First-principles data

Rb$_3$KTl$_4$Cl$_8$ in #166 | r²SCAN+rVV10 | E$_{hull}$ 26 meV per atom | atomisation energy per atom 3.18 eV atom⁻¹ | calculated density 4.38 g/cm3 | formation energy with SOC -1.678 eV atom⁻¹
BaCaCd2F8 in Pmmm | r2SCAN meta-GGA | computed band-gap energy 4.74 eV
GeSiSe glass (atomic ratio Ge:Si:Se = 31:35:34) | r²SCAN+rVV10 (remark: a learned potential made the glass; this method failed its lab check; its conductivities tend to be low) | κ$_{AF}$ at 100 K 0.201 W/m·K | κ$_{AF}$ at 150 K 0.223 W/m·K | κ$_{AF}$ at 200 K 0.234 W/m·K | κ$_{AF}$ at 250 K 0.239 W/m·K | κ$_{AF}$ at 400 K 0.246 W/m·K | κ$_{AF}$ at 500 K 0.248 W/m·K
Nb2Ni3Al in P63/mmc | r2SCAN meta-GGA | width of the energy range where the principal components of Re ε differ in sign 0.00 eV | average interband contribution to Im(ε) in the 800–2500 nm range 50